compound & space group & method & result \\
\hline
MgMn3Fe3P4 & P-6m2 & r2SCAN & Fe-site field-gradient asymmetry parameter 0.02 \\
LuHCl & R-3m & r2SCAN+rVV10 & Cl-site field-gradient asymmetry parameter 0.00; absolute value of the nuclear quadrupole coupling constant of chlorine 0.357 MHz; highest nuclear quadrupole resonance frequency of chlorine 0.179 MHz \\
ordered Ba0.125Sr0.5Ca0.375 & P4/mmm & r2SCAN & Ba-site field-gradient asymmetry parameter 0.05; Sr-site field-gradient asymmetry parameter 0.08 \\
BaPt2Au4 & I4/mmm & r2SCAN & Ba-site field-gradient asymmetry parameter 0.00 \\
Ga3AlN4 & P-43m & r2SCAN & N-site field-gradient asymmetry parameter 0.00; absolute value of the nuclear quadrupole coupling constant of nitrogen 0.799 MHz; highest nuclear quadrupole resonance frequency of nitrogen 0.599 MHz \\
Fe3MnSr4O12 & Im-3m & r2SCAN+U & Fe-site field-gradient asymmetry parameter 0.00 \\
Pb2LiSbTe4 & P2/m & r2SCAN+rVV10 & Li-site field-gradient asymmetry parameter 0.17; V_zz at the Sb nucleus -5.06 ×10²¹ V/m²; Sb-site field-gradient asymmetry parameter 0.18 \\
Pt2MnW & P4/mmm & r2SCAN & W-site field-gradient asymmetry parameter 0.00; V_zz at the Mn nucleus -0.99 ×10²¹ V/m²; Mn-site field-gradient asymmetry parameter 0.00; absolute value of the nuclear quadrupole coupling constant of manganese 7.88 MHz; highest nuclear quadrupole resonance frequency of manganese 2.36 MHz \\
GaIrNiHf & I-4m2 & r2SCAN & Hf-site field-gradient asymmetry parameter 0.00; V_zz at the Ni nucleus -5.40 ×10²¹ V/m²; Ni-site field-gradient asymmetry parameter 0.00 \\
Ca3HfPt4 & P4/mmm & r2SCAN & Hf-site field-gradient asymmetry parameter 0.00 \\
PtIrB & P2_1/m & r2SCAN & B-site field-gradient asymmetry parameter 0.01 \\
Hf2MnPt & P4/mmm & r2SCAN & Hf-site field-gradient asymmetry parameter 0.00; V_zz at the Mn nucleus 1.85 ×10²¹ V/m²; Mn-site field-gradient asymmetry parameter 0.00 \\
Hg3B2O6 & R-3c & r2SCAN+rVV10 & B-site field-gradient asymmetry parameter 0.00; V_zz at the O nucleus 8.62 ×10²¹ V/m²; O-site field-gradient asymmetry parameter 0.51 \\
MnSO4 & F-43m & r2SCAN+U & O-site field-gradient asymmetry parameter 0.00; absolute value of the nuclear quadrupole coupling constant of oxygen 9.32 MHz; highest nuclear quadrupole resonance frequency of oxygen 2.80 MHz \\
Ni2RhPt5 & Pbam & r2SCAN & Ni-site field-gradient asymmetry parameter 0.82; V_zz at the Rh nucleus -1.72 ×10²¹ V/m² \\
VTaLi2Se4 & P-6m2 & r2SCAN & V-site field-gradient asymmetry parameter 0.61; absolute value of the nuclear quadrupole coupling constant of vanadium 3.95 MHz; highest nuclear quadrupole resonance frequency of vanadium 0.815 MHz \\
In2Cu2RhNiZr2 & P-4m2 & r2SCAN & Rh-site field-gradient asymmetry parameter 0.00; V_zz at the In nucleus -0.89 ×10²¹ V/m²; In-site field-gradient asymmetry parameter 0.01; absolute value of the nuclear quadrupole coupling constant of indium 16.7 MHz; highest nuclear quadrupole resonance frequency of indium 2.78 MHz \\
Ag3Na4RbF12 & Im-3 & r2SCAN & Ag-site field-gradient asymmetry parameter 0.21; V_zz at the F nucleus 13.8 ×10²¹ V/m²; F-site field-gradient asymmetry parameter 0.07 \\
ThHg2 & P63/mmc & r2SCAN & Th-site field-gradient asymmetry parameter 0.00 \\
NaBa3N & P63/mmc & r2SCAN+rVV10 & Na-site field-gradient asymmetry parameter 0.00; V_zz at the Ba nucleus 14.4 ×10²¹ V/m²; Ba-site field-gradient asymmetry parameter 0.56; absolute value of the nuclear quadrupole coupling constant of barium 82.0 MHz; highest nuclear quadrupole resonance frequency of barium 43.1 MHz; V_zz at the N nucleus -1.28 ×10²¹ V/m² \\
Al2Ga2MgSr & P-3m1 & r2SCAN & Ga-site field-gradient asymmetry parameter 0.00; absolute value of the nuclear quadrupole coupling constant of gallium 17.7 MHz; highest nuclear quadrupole resonance frequency of gallium 8.87 MHz; V_zz at the Al nucleus 1.55 ×10²¹ V/m²; Al-site field-gradient asymmetry parameter 0.00; absolute value of the nuclear quadrupole coupling constant of aluminum 5.48 MHz \\
spinel CdCr2O4 & Fd-3m & r2SCAN+U & O-site field-gradient asymmetry parameter 0.00; absolute value of the nuclear quadrupole coupling constant of oxygen 0.338 MHz; highest nuclear quadrupole resonance frequency of oxygen 0.101 MHz \\
Zn2AuHf & Cmcm & r2SCAN & Hf-site field-gradient asymmetry parameter 0.98; V_zz at the Zn nucleus 1.53 ×10²¹ V/m²; Zn-site field-gradient asymmetry parameter 0.18 \\
NiLiCs2I6 & P-3m1 & r2SCAN+U+rVV10 & Ni-site field-gradient asymmetry parameter 0.00; absolute value of the nuclear quadrupole coupling constant of nickel 0.280 MHz; highest nuclear quadrupole resonance frequency of nickel 0.140 MHz; V_zz at the I nucleus 39.9 ×10²¹ V/m²; I-site field-gradient asymmetry parameter 0.05; absolute value of the nuclear quadrupole coupling constant of iodine 664 MHz \\
RhPdPt4 & Fddd & r2SCAN & Rh-site field-gradient asymmetry parameter 0.92; V_zz at the Pd nucleus 1.19 ×10²¹ V/m²; absolute value of the nuclear quadrupole coupling constant of palladium 19.1 MHz; highest nuclear quadrupole resonance frequency of palladium 5.72 MHz \\
Sn12Pd4Sr & Im-3 & r2SCAN & Sn-site field-gradient asymmetry parameter 0.57 \\
InPt6W & P4/mmm & r2SCAN & W-site field-gradient asymmetry parameter 0.00; V_zz at the In nucleus 2.54 ×10²¹ V/m²; In-site field-gradient asymmetry parameter 0.00; absolute value of the nuclear quadrupole coupling constant of indium 47.4 MHz; highest nuclear quadrupole resonance frequency of indium 7.90 MHz \\